First-principles data

[r2SCAN] CsAu3Ga2 (Pnma): shear modulus G = 21 GPa, elastic modulus (E) = 56 GPa
[PBEsol] Sr2ZnO3 (Immm) (remark: doubtful): ⟨ε∞⟩ = 4.530, orientationally averaged refractive index in the long-wavelength limit = 2.128
[r2SCAN] Mg3ZrPt2 (Pmc21): ΔHf = -0.78 eV per atom
[r2SCAN] Sc4ZnAl3 (R-3m): computed bandgap = 0.00 eV